First-principles data

orthorhombic CuIrLa₂Ge₄ in Amm2
functional: DFT (r2SCAN)
width of the hyperbolic frequency range: 0.00 eV
absorptive part ε_2 of the interband dielectric function averaged from 800 to 2500 nm: 38

CaY4Pt5 in P4/mmm
functional: DFT (r2SCAN)
width of the hyperbolic frequency range: 0.00 eV
absorptive part ε_2 of the interband dielectric function averaged from 800 to 2500 nm: 9.2

tetragonal PtV₂Ti in P4₂/mmc
functional: DFT (r2SCAN)
width of the hyperbolic frequency range: 0.00 eV
absorptive part ε_2 of the interband dielectric function averaged from 800 to 2500 nm: 63

orthorhombic In₃Sc₂ in Fdd2
functional: DFT (r2SCAN)
width of the hyperbolic frequency range: 0.00 eV
absorptive part ε_2 of the interband dielectric function averaged from 800 to 2500 nm: 40

orthorhombic InAg₅Sr₆ in Immm
functional: DFT (r2SCAN)
width of the hyperbolic frequency range: 0.00 eV
absorptive part ε_2 of the interband dielectric function averaged from 800 to 2500 nm: 23

hexagonal CoMo₄Zr₉ in P6₃/mmc
functional: DFT (r2SCAN)
width of the hyperbolic frequency range: 0.00 eV
absorptive part ε_2 of the interband dielectric function averaged from 800 to 2500 nm: 61

monoclinic Mo₂W₂V in C2/m
functional: DFT (r2SCAN)
width of the hyperbolic frequency range: 0.00 eV
absorptive part ε_2 of the interband dielectric function averaged from 800 to 2500 nm: 37

monoclinic InZn₂Y₈ in C2/m
functional: DFT (r2SCAN)
width of the hyperbolic frequency range: 0.00 eV
absorptive part ε_2 of the interband dielectric function averaged from 800 to 2500 nm: 34

monoclinic Al₂In₂Au₆Sr in C2/m
functional: DFT (r2SCAN)
width of the hyperbolic frequency range: 0.00 eV
absorptive part ε_2 of the interband dielectric function averaged from 800 to 2500 nm: 50

BaRh2GaAs in I4mm
functional: DFT (r2SCAN)
width of the hyperbolic frequency range: 0.00 eV
absorptive part ε_2 of the interband dielectric function averaged from 800 to 2500 nm: 20

rhombohedral InAu₈Ca₃ in R3m
functional: DFT (r2SCAN)
width of the hyperbolic frequency range: 0.00 eV
absorptive part ε_2 of the interband dielectric function averaged from 800 to 2500 nm: 53

hexagonal GaRh₂Mg₃Y₃ in P6̄2m
functional: DFT (r2SCAN)
width of the hyperbolic frequency range: 0.00 eV
absorptive part ε_2 of the interband dielectric function averaged from 800 to 2500 nm: 36